{"formula": "Cu2MgSnTe4", "sg": "I-4", "case": "V_Mg, under the most favorable growth conditions for the defect", "xc": "r2SCAN+rVV10 with HSE06 band edges", "remark": "further charges may be stable", "formation energy (charge +2, Fermi level at VBM) [eV]": 1.83, "formation energy (charge -1, Fermi level at VBM) [eV]": 1.41, "formation energy (charge -2, Fermi level at VBM) [eV]": 1.63}
{"formula": "La3Ru2Si4", "sg": "C2/m", "xc": "r2SCAN", "bulk modulus B [GPa]": 96}
{"formula": "inverse spinel In2NiS4", "sg": "Imma", "case": "T = 600 K", "xc": "r2SCAN", "phonon frequency at which cumulative κ_lat reaches 50% of the total [cm^-1]": 38, "phonon frequency at which cumulative κ_lat reaches 90% of the total [cm^-1]": 101}
{"formula": "cerussite (CO3Pb)", "case": "Cu_i", "xc": "r2SCAN with HSE06 band edges", "(3+/2+) level's depth below the conduction band minimum [eV]": 4.39, "(2+/+) level relative to the valence band maximum [eV]": 1.47, "(2+/+) level's depth below the conduction band minimum [eV]": 3.16, "(+/-) level relative to the valence band maximum [eV]": 3.92, "(+/-) level's depth below the conduction band minimum [eV]": 0.71}